- wurtzite AlSb [P63mc]: r²SCAN+rVV10 with the gap of HSE06, with independent particles maximum principal index of refraction at λ = 1550 nm 3.24